First-principles data

Cl1 Dy1 O1 (No. 166), temperature: 300, mass of: Cl, mass: 4.0; Boltzmann equation in r2SCAN+rVV10, with Cl's mass set to 4; κl,avg (300 K, BTE, r2SCAN, mass of one element modified) 21.02 W/mK; κ_lat (avg., isotopically pure, 300 K, r2SCAN-BTE, mass of one element modified) 21.19 W/mK; mean relative phonon linewidth at room temperature (BTE, r2SCAN, one element's mass changed) 1.1 %; coherence fraction κC/(κP + κC) at room temperature from r2SCAN BTE calculations with one element's mass modified 1 %; four-phonon contribution to the total scattering rate of heat-carrying phonons at room temperature with one element's mass modified (BTE, r2SCAN) 3 %; Λ50 at room temperature (phonon BTE, r2SCAN, mass of one element changed) 115.9 nm